Simulation summary

Cs2CePd3S6 (space group Fmmm); r²SCAN+rVV10; volume 26.2 A^3/atom
Al2GeS (space group I-42d), holes; r²SCAN with spin–orbit coupling; S (600 K, doping 1e+18 cm⁻³) 756 μV K⁻¹; S (600 K, doping 1e+19 cm⁻³) 558 μV K⁻¹; S (600 K, doping 1e+20 cm⁻³) 363 μV K⁻¹; S (600 K, doping 1e+21 cm⁻³) 189 μV K⁻¹
Y3Cu2Au4 (space group C2/m); r2SCAN; volume 20.5 A^3/atom
Ba3Pt2InO9 (space group P6_3/mmc); HSE06; calculated bandgap Eg for a single spin orientation 3.02 eV
beta-Sn, (100) plane strained biaxially by +0.8%; PBEsol; lowest optical phonon frequency at Γ (imaginary shown as negative) 44.11 cm⁻¹
MgCo2In (space group P4/mmm); WC; density of states N(E) averaged over approximately EF ± 0.4 eV 1.426 states/eV per atom
Ti2Co2Pt2ZnAl (space group P-4m2); r2SCAN; average volume of titanium atoms by Bader partitioning 9.1 Å3; average volume of cobalt atoms by Bader partitioning 13.9 Å3; average volume of platinum atoms by Bader partitioning 23.6 Å3; average volume of zinc atoms by Bader partitioning 11.6 Å3; average volume of aluminum atoms by Bader partitioning 5.9 Å3
gallium nitride–a-La0.5Si0.5O1.07N0.46 interface; r²SCAN with hybrid band edges (remark: a learned potential made the glass; this method failed a lab check: barrier for electrons); conduction band offset (La0.5Si0.5O1.07N0.46 relative to GaN) 1.754 eV
Y4NiRu2 (space group R-3m); r2SCAN; real part of the dielectric function at 633 nm -3.3; imaginary part of the dielectric constant at a wavelength of 633 nm 16
Ti7C6 (space group R-3); r2SCAN; formation energy -0.99 eV atom⁻¹
U5Ge4 (space group P6_3/mcm); r2SCAN; calculated density 11.81 g cm⁻³; energy above the convex hull of competing phases -33 meV atom⁻¹; cohesive energy per atom 5.14 eV atom⁻¹; D(EF) 0.85 per eV per atom
In5S5Cl (space group P21/m); r2SCAN; K0 38 GPa
Ba3MgTe2O9 (space group P-3m1); r2SCAN; L* (CIELAB colour) 32; CIE 1976 a* coordinate 9; CIE 1976 b* coordinate -8; C* (CIELAB color) 12
MnSnTaS6 (space group P3m1); optPBE-vdW; formation energy -0.76 eV atom⁻¹
Rb2Au3Tl (space group Pmma); HSE06 with spin–orbit coupling; Sc (undoped, 300 K) -8 μV K⁻¹; Sc (undoped, 600 K) -20 μV K⁻¹; Sc (undoped, 900 K) -35 μV K⁻¹
C5H4O4N2 (space group P2_1); r²SCAN+rVV10 shifted to the HSE06 gap; zero-frequency electronic refractive index 1.97; high-frequency dielectric constant 3.89; n(589 nm) 2.20; long-wavelength Δn 0.196; double refraction for 589 nm light 0.350; Abbe value 3.6
RbLiCuSe2 (space group I-4m2); HSE06 (remark: doubtful: it includes the strain energy of another functional's geometry); formation energy -0.86 eV atom⁻¹
L12 FePd3 (space group Pm-3m), at 5 GPa; r²SCAN-L (remark: doubtful); mean Fermi velocity ⟨vF⟩ 2.972 10⁵ m/s
largely disordered PbZr on amorphous Al2O3; r2SCAN (remark: a learned potential made the glass; this method failed its lab check); effective work function of the metal on the dielectric 3.412 eV
MnTiO4 (space group P2_1/c), 600 K; r²SCAN+U; median heat-carrier MFP 11 nm; median speed of heat-carrying phonons 4.6 km s⁻¹; median heat-carrier lifetime 2.0 ps
orthorhombic nickel germanide (101)/CaF2-type nickel disilicide (111); r²SCAN+rVV10; ideal work of separation (W_sep) 2.55 J/m^2; smallest cross-interface atomic separation 2.20 Å; V_CPD 0.09 eV
K2BiNi2V3O12 (space group I41/acd); r²SCAN+U; maximum magnetic moment on an individual atom 1.71 μ_B; saturation magnetic polarisation Js 0.00 T; lowest energy among non-FM spin configurations, referenced to FM -1 meV per magnetic atom
Hf2ZrO3 (space group P-62m); HSE06; calculated minimum direct energy gap 0.41 eV
Y2NiAuAl4 (space group Amm2); r2SCAN; average net Bader charge per Y atom 1.60 e; average net Bader charge per Ni atom -2.70 e; average net Bader charge per Au atom -3.54 e; average net Bader charge per Al atom 0.76 e